Computed values

r2SCAN+rVV10 predicts that cubic AlP (110) grown on tetragonal CuAlS2 (101) has a work of separation (WoS) of 0.712 J m-2, a minimum interfacial distance of 2.16 Å and a dipole potential step across the interface of -0.284 eV.
HSE06 predicts that Na4AlGaF10 (C2/m, monoclinic) has a calculated band gap of 8.16 eV.